Calculated properties

With r²SCAN, we obtain for PmO2H (P2_1/m, monoclinic) (remark: 4f levels left out) a hull distance of 0.0 meV per atom and a calculated density of 6.01 g/cm3.